Computed values

| formula | symmetry | method | result |
|---|---|---|---|
| K4BiSc3O8 | R-3m | DFT (r2SCAN) | effective mass of holes in the a–b plane 1.2 m0; effective hole mass along the crystallographic c axis 10 m0 |
| rhombohedral NaLaSeS | R3m | r2SCAN+rVV10 | effective mass of holes in the a–b plane 2.2 m0; effective hole mass along the crystallographic c axis 1.2 m0 |
| monoclinic SrMoF7 | P21 | r2SCAN+U | mh* along b 22 m0; out-of-plane hole effective mass (⊥ ab) 26 m0 |
| orthorhombic Ta2Ni3S8 | Pbam | DFT (r2SCAN) | hole mass along the a-axis 2.4 m0; effective hole mass along the crystallographic c axis 2.5 m0; mh* along b 3.0 m0 |
| monoclinic C13H9BrOS | P21 | r2SCAN+rVV10 | mh* along b 1.8 m0; hole mass along the a-axis 23 m0 |
| monoclinic Ge4Te3S | P2/c | r2SCAN+rVV10 | hole eff. mass (10° from ab-plane normal) 0.056 m0; hole effective mass at 10 degrees from the crystallographic a direction 0.10 m0; mh* along b 0.41 m0 |
| TlIrCl6 | R-3m | r2SCAN+rVV10 | effective mass of holes in the a–b plane 9.1 m0; effective hole mass along the crystallographic c axis 1.7 m0 |
| monoclinic Cs4Re6S13 | C2/c | r2SCAN+rVV10 | hole eff. mass (3° from ab-plane normal) 1.0 m0; hole effective mass at 3 degrees from the crystallographic a direction 2.0 m0; mh* along b 20 m0 |
| K3Pm2TbS6 | C2/m | r2SCAN+rVV10 | mh* along b 0.68 m0; hole mass along the a-axis 0.68 m0; out-of-plane hole effective mass (⊥ ab) 3.5 m0 |
| triclinic C19H14FN3O3 | P-1 | r2SCAN+rVV10 | hole effective mass along [111] 11 m0; hole effective mass at 18 degrees from the crystallographic a direction 19 m0; hole effective mass along a direction 7° from [01−1] 38 m0 |
| Na4O(CO3) | P1 | DFT (r2SCAN) | hole mass along the a-axis 0.99 m0 |
| tetragonal Sr3SnS4 | I4/mmm | r2SCAN+rVV10 | effective mass of holes in the a–b plane 0.12 m0; effective hole mass along the crystallographic c axis 7.5 m0 |